{"compound": "V₂Fe₃Zn", "space_group": "P4/mmm, No. 123", "method": "DFT-r2SCAN", "C11 [GPa]": 213, "C12 [GPa]": 77.9, "C13 [GPa]": 88.5, "C33 [GPa]": 244, "C44 [GPa]": 81.5, "C66 [GPa]": 132}
{"compound": "PbZrO₄", "space_group": "I4₁/a, No. 88", "method": "DFT-r2SCAN", "C16 [GPa]": 7.9}